Formula  Space group  Functional  Remark  Magnetic moment [μB per formula unit]
MoCuF6  #194  HSE  another spin order may be lower  1.00
CuScSi  #62  GGA-PBE  -  0.00